| Compound | Space group | Theory | Remark | Pressure coefficient of the band gap dE_g/dP [meV/GPa] | Computed bandgap volume deformation potential αV [eV] | Computed aV (lowest direct gap) [eV] | Bulk modulus of elasticity [GPa] | measured |
|---|---|---|---|---|---|---|---|---|
| pectolite (Ca2HNaO9Si3) | - | r²SCAN | - | 56.7 | -5.16 | -5.09 | 90.9 | - |
| Na2SO4·8H2O | P-1 | r2SCAN+rVV10 | - | 184 | -5.71 | -5.39 | 31.0 | - |
| double perovskite BiNdO6Sr2 | - | r²SCAN | 4f levels left out | 43.7 | -5.35 | -6.05 | 122 | - |
| Mg2C | Fm-3m | r²SCAN | - | 2.2 | -0.21 | -6.79 | 98.4 | bulk modulus 87 GPa (cubic) |